DFT results

Al4Pd2YSr [Amm2, No. 38]
functional: r2SCAN
reflectance (450 nm): 51 %
reflectance (550 nm): 51 %
reflectance (633 nm): 51 %
reflectance (650 nm): 51 %

CaAg2Al2 [P4/nmm]
functional: r2SCAN
permittivity at 633 nm (ε1): -13
permittivity at 633 nm (ε2): 13